[DFT-r2SCAN] trigonal Mg2Hf4CN (P-3m1): density of states N(E) averaged over approximately EF ± 0.2 eV = 0.482 states/eV per atom
[DFT-PBEsol] monoclinic Nb4Au (C2/m): density of states N(E) averaged over approximately EF ± 0.2 eV = 0.903 states/eV per atom, Hill-averaged shear modulus GH = 58.80 GPa, Hill-averaged Young's modulus = 159.7 GPa, νH = 0.358, isotropic aggregate VP = 4.931 km s⁻¹, aggregate shear-wave velocity VS = 2.321 km s⁻¹
[SOGGA] tetragonal Cu3SbTe4 (I-42m): density of states N(E) averaged over approximately EF ± 0.2 eV = 0.357 states/eV per atom
[DFT-HSE06] trigonal LaErAg2Si2 (P-3m1): density of states N(E) averaged over approximately EF ± 0.2 eV = 0.205 states/eV per atom, degree of spin polarisation around EF = 18.40 %, maximum atom-resolved spin moment = 3.034 Bohr magnetons
[PBEsol+SOC] trigonal TaVN (P31m): density of states N(E) averaged over approximately EF ± 0.2 eV = 0.433 states/eV per atom
[DFT-PBEsol] MoFe8 (I4/mmm) (remark: doubtful): density of states N(E) averaged over approximately EF ± 0.2 eV = 0.722 states/eV per atom, degree of spin polarisation around EF = 14.06 %, Hill-averaged shear modulus GH = 100.4 GPa, Hill-averaged Young's modulus = 262.4 GPa, elastic stiffness coefficient c11 = 319.2 GPa, elastic stiffness coefficient c12 = 171.0 GPa
[revTPSS] rock-salt HfN (Fm-3m), +2.4% uniaxial strain along [111]: density of states N(E) averaged over approximately EF ± 0.2 eV = 0.302 states/eV per atom, ⟨vF⟩ = 10.62 10⁵ m/s, strain-induced change in total energy = 6.408 meV atom⁻¹, uniaxial stress (+ tensile, − compressive) = 7.473 GPa
[HISS] orthorhombic TiNbCN (Pmm2): density of states N(E) averaged over approximately EF ± 0.2 eV = 0.417 states/eV per atom, ⟨vF⟩ = 3.678 10⁵ m/s
[PBEsol+D3(BJ)+SOC] Ga4S2Se3Te (Pm): density of states N(E) averaged over approximately EF ± 0.2 eV = 0.127 states/eV per atom
[DFT-PBEsol] tetragonal La2Rh2Pd(100) surface (P4/mbm), 3.7 Å thick: density of states N(E) averaged over approximately EF ± 0.2 eV = 0.558 states/eV per atom
[DFT (LDA)] CV2 (P-3m1), -1.2% uniaxial strain along [0001]: density of states N(E) averaged over approximately EF ± 0.2 eV = 0.621 states/eV per atom, ⟨vF⟩ = 2.140 10⁵ m/s
[DFT (LDA)] monoclinic Hf4S5SeTe2 (Pm), two-dimensional (2D) nanosheet, 2 monolayers: density of states N(E) averaged over approximately EF ± 0.2 eV = 0.148 states/eV per atom
[OFR2] orthorhombic VRu2 (Immm), +1.6% isotropic strain within the (100) plane: density of states N(E) averaged over approximately EF ± 0.2 eV = 1.355 states/eV per atom, ⟨vF⟩ = 3.223 10⁵ m/s, strain-induced change in total energy = 9.479 meV atom⁻¹, direction-averaged in-plane stress σip (positive for tension) = 7.487 GPa
[BEEF-vdW] monoclinic CaMg3Zn(010) surface (P21/m), 6.4 Å thick (remark: doubtful): density of states N(E) averaged over approximately EF ± 0.2 eV = 0.570 states/eV per atom
[DFT-r2SCAN] tetragonal MnZn2 (P4/mmm) (remark: not the ground state): density of states N(E) averaged over approximately EF ± 0.2 eV = 0.484 states/eV per atom, ⟨vF⟩ = 6.710 10⁵ m/s, degree of spin polarisation around EF = -33.26 %, maximum atom-resolved spin moment = 3.580 Bohr magnetons
[DFT-PBEsol] Ni3Ag3Sn2 (P4mm), -3.6% biaxial strain in the (001) plane, other dimensions held: density of states N(E) averaged over approximately EF ± 0.2 eV = 0.558 states/eV per atom, direction-averaged in-plane stress σip (positive for tension) = -12.46 GPa
[DFT-HSE06] tetragonal Zn7Al(100) surface (I4/mmm), 7.7 Å thick: density of states N(E) averaged over approximately EF ± 0.2 eV = 0.323 states/eV per atom
[DFT-HSE06] monoclinic Nb2Ti2CN3 (P2/m): density of states N(E) averaged over approximately EF ± 0.2 eV = 0.384 states/eV per atom
[DFT (LDA)] TiNi2Cu (Pmmn), (001) surface, 4.4 Å film: density of states N(E) averaged over approximately EF ± 0.2 eV = 0.829 states/eV per atom
[DFT-PBEsol] rhombohedral MgFe4Ga3 (R-3m), pressurized to 8 GPa: density of states N(E) averaged over approximately EF ± 0.2 eV = 1.175 states/eV per atom, degree of spin polarisation around EF = -70.03 %, maximum atom-resolved spin moment = 1.414 Bohr magnetons
[LAK] tetragonal PdAuZn (I4mm): density of states N(E) averaged over approximately EF ± 0.2 eV = 0.320 states/eV per atom, ⟨vF⟩ = 8.521 10⁵ m/s
[DFT-r2SCAN] Nb2Ru, (001) thin film, roughly 10 Å in thickness, outermost Nb sites occupied by Ta: density of states N(E) averaged over approximately EF ± 0.2 eV = 1.375 states/eV per atom
[BEEF-vdW] monoclinic LaNb2O6(110) surface (C2/m), 11.0 Å thick: density of states N(E) averaged over approximately EF ± 0.2 eV = 0.224 states/eV per atom
[DFT-PBEsol] MnCu2Ga (P4/mmm) (remark: not the ground state): density of states N(E) averaged over approximately EF ± 0.2 eV = 0.582 states/eV per atom, ⟨vF⟩ = 3.224 10⁵ m/s, degree of spin polarisation around EF = -49.24 %, Hill-averaged shear modulus GH = 67.56 GPa, Hill-averaged Young's modulus = 176.0 GPa, elastic stiffness coefficient c11 = 191.5 GPa